Calculated properties

When Y6RhGa2 in P-62m, no. 189 is calculated with DFT (r2SCAN), the field gradient Vzz (Rh) is 3.74 ×10²¹ V/m², the field gradient's asymmetry (Rh) is 0.00, the field gradient Vzz (Ga) is 0.96 ×10²¹ V/m², the field gradient's asymmetry (Ga) is 0.00, the quadrupole coupling size (Ga) is 3.96 MHz and the highest NQR line (Ga) is 1.98 MHz. We ran r2SCAN+rVV10 on K2LiPaTe4 in P2/m and found that its field gradient Vzz (Li) is 0.01 ×10²¹ V/m², its field gradient's asymmetry (Li) is 0.27, its quadrupole coupling size (Li) is 0.0094 MHz, its highest NQR line (Li) is 0.0048 MHz, its field gradient Vzz (Pa) is -23.0 ×10²¹ V/m² and its field gradient's asymmetry (Pa) is 0.52. We ran r2SCAN+U on RbPb2NpBr8 in P2/m, no. 10 and found that its field gradient Vzz (Rb) is 1.32 ×10²¹ V/m², its field gradient's asymmetry (Rb) is 0.63, its quadrupole coupling size (Rb) is 4.26 MHz, its highest NQR line (Rb) is 2.26 MHz, its field gradient Vzz (Pb) is -8.31 ×10²¹ V/m² and its field gradient's asymmetry (Pb) is 0.77. We ran r2SCAN+U on Rb3Zn2NiF9 in P-3m1 and found that its field gradient Vzz (Zn) is -0.017 ×10²¹ V/m², its field gradient's asymmetry (Zn) is 0.47, its quadrupole coupling size (Zn) is 0.051 MHz, its highest NQR line (Zn) is 0.015 MHz, its field gradient Vzz (Ni) is 0.009 ×10²¹ V/m² and its field gradient's asymmetry (Ni) is 0.31. When Cs4UO5 in I4/m, no. 87 is calculated with DFT (r2SCAN), the field gradient Vzz (Cs) is 18.1 ×10²¹ V/m², the field gradient's asymmetry (Cs) is 0.09, the quadrupole coupling size (Cs) is 1.50 MHz, the highest NQR line (Cs) is 0.321 MHz, the field gradient Vzz (U) is 33.7 ×10²¹ V/m² and the field gradient's asymmetry (U) is 0.00. When LiMgScF6 in P4_2nm, no. 102 is calculated with DFT (r2SCAN), the field gradient Vzz (Li) is -0.052 ×10²¹ V/m², the field gradient's asymmetry (Li) is 0.34, the quadrupole coupling size (Li) is 0.051 MHz, the highest NQR line (Li) is 0.026 MHz, the field gradient Vzz (Mg) is 0.60 ×10²¹ V/m² and the field gradient's asymmetry (Mg) is 0.35. We ran DFT (r2SCAN) on Dy2Te4SO14 in P-1, no. 2 and found that its field gradient Vzz (S) is -1.37 ×10²¹ V/m², its field gradient's asymmetry (S) is 0.57, its quadrupole coupling size (S) is 2.30 MHz and its highest NQR line (S) is 1.21 MHz. When BaY(PO4)2 in C2/m is calculated with DFT (r2SCAN), the field gradient Vzz (P) is 1.37 ×10²¹ V/m² and the field gradient's asymmetry (P) is 0.15. When Nb10Si6C in P-31m, no. 162 is calculated with DFT (r2SCAN), the field gradient Vzz (Si) is 3.87 ×10²¹ V/m², the field gradient's asymmetry (Si) is 0.77, the field gradient Vzz (C) is -0.34 ×10²¹ V/m² and the field gradient's asymmetry (C) is 0.00. When KScO2 in R-3m, no. 166 is calculated with DFT (r2SCAN), the field gradient Vzz (K) is -6.29 ×10²¹ V/m², the field gradient's asymmetry (K) is 0.00, the quadrupole coupling size (K) is 9.17 MHz, the highest NQR line (K) is 4.58 MHz, the field gradient Vzz (Sc) is 3.08 ×10²¹ V/m² and the field gradient's asymmetry (Sc) is 0.00. We ran r2SCAN+U on NiNb2O6 in Pbcn, no. 60 and found that its field gradient Vzz (Ni) is -1.15 ×10²¹ V/m², its field gradient's asymmetry (Ni) is 0.15, its quadrupole coupling size (Ni) is 4.49 MHz, its highest NQR line (Ni) is 2.25 MHz, its field gradient Vzz (Nb) is 7.87 ×10²¹ V/m² and its field gradient's asymmetry (Nb) is 0.27. When La6AsTe5 in C2/m, no. 12 is calculated with r2SCAN+rVV10, the field gradient Vzz (As) is 0.75 ×10²¹ V/m², the field gradient's asymmetry (As) is 0.11, the quadrupole coupling size (As) is 5.64 MHz and the highest NQR line (As) is 2.82 MHz. We ran DFT (r2SCAN) on AgCdInF6 in P4_2nm, no. 102 and found that its field gradient Vzz (Ag) is 3.36 ×10²¹ V/m², its field gradient's asymmetry (Ag) is 0.92, its field gradient Vzz (Cd) is 3.64 ×10²¹ V/m², its field gradient's asymmetry (Cd) is 0.04, its field gradient Vzz (In) is 3.49 ×10²¹ V/m² and its field gradient's asymmetry (In) is 0.45. We ran DFT (r2SCAN) on Y3MgRh8 in R3m and found that its field gradient Vzz (Mg) is -0.11 ×10²¹ V/m², its field gradient's asymmetry (Mg) is 0.00, its quadrupole coupling size (Mg) is 0.533 MHz and its highest NQR line (Mg) is 0.160 MHz. We ran DFT (r2SCAN) on WNiRh in Imm2 and found that its field gradient Vzz (Rh) is 4.74 ×10²¹ V/m² and its field gradient's asymmetry (Rh) is 0.04. When LaRh4B in P6/mmm, no. 191 is calculated with DFT (r2SCAN), the field gradient Vzz (B) is -0.52 ×10²¹ V/m², the field gradient's asymmetry (B) is 0.00, the quadrupole coupling size (B) is 0.507 MHz and the highest NQR line (B) is 0.254 MHz. When Ba2Bi2O5 in P4/mmm is calculated with DFT (r2SCAN), the field gradient Vzz (Bi) is -21.3 ×10²¹ V/m², the field gradient's asymmetry (Bi) is 0.00, the quadrupole coupling size (Bi) is 218 MHz and the highest NQR line (Bi) is 36.3 MHz. When Cs2CdCl3F in Immm, no. 71 is calculated with r2SCAN+rVV10, the field gradient Vzz (Cs) is -1.87 ×10²¹ V/m², the field gradient's asymmetry (Cs) is 0.52, the quadrupole coupling size (Cs) is 0.155 MHz, the highest NQR line (Cs) is 0.032 MHz, the field gradient Vzz (Cd) is 4.76 ×10²¹ V/m² and the field gradient's asymmetry (Cd) is 0.44. We ran r2SCAN+rVV10 on PbInSe2Br in P2_1/m, no. 11 and found that its field gradient Vzz (Pb) is -15.5 ×10²¹ V/m², its field gradient's asymmetry (Pb) is 0.42, its field gradient Vzz (In) is -13.7 ×10²¹ V/m², its field gradient's asymmetry (In) is 0.85, its quadrupole coupling size (In) is 256 MHz and its highest NQR line (In) is 40.0 MHz. We ran DFT (r2SCAN) on YCoRuB2 in I-4m2, no. 119 and found that its field gradient Vzz (Ru) is 13.3 ×10²¹ V/m², its field gradient's asymmetry (Ru) is 0.00, its quadrupole coupling size (Ru) is 147 MHz, its highest NQR line (Ru) is 44.2 MHz, its field gradient Vzz (B) is 1.30 ×10²¹ V/m² and its field gradient's asymmetry (B) is 0.37. We ran r2SCAN+rVV10 on C26H36N2O4 in P-1, no. 2 and found that its field gradient Vzz (N) is -7.24 ×10²¹ V/m², its field gradient's asymmetry (N) is 0.03, its quadrupole coupling size (N) is 3.58 MHz and its highest NQR line (N) is 2.71 MHz. When Y3RuI3 in P2_1/m, no. 11 is calculated with r2SCAN+rVV10, the field gradient Vzz (Ru) is -13.1 ×10²¹ V/m², the field gradient's asymmetry (Ru) is 0.42, the quadrupole coupling size (Ru) is 145 MHz and the highest NQR line (Ru) is 42.2 MHz. When MgVSi2O6 in C2/c is calculated with r2SCAN+U, the field gradient Vzz (Mg) is 0.109 ×10²¹ V/m², the field gradient's asymmetry (Mg) is 0.09, the quadrupole coupling size (Mg) is 0.525 MHz, the highest NQR line (Mg) is 0.157 MHz, the field gradient Vzz (V) is -4.17 ×10²¹ V/m² and the field gradient's asymmetry (V) is 0.26. We ran r2SCAN+rVV10 on C6H26N4O10S2 in P-1 and found that its field gradient Vzz (S) is -0.88 ×10²¹ V/m², its field gradient's asymmetry (S) is 0.38, its quadrupole coupling size (S) is 1.48 MHz and its highest NQR line (S) is 0.759 MHz.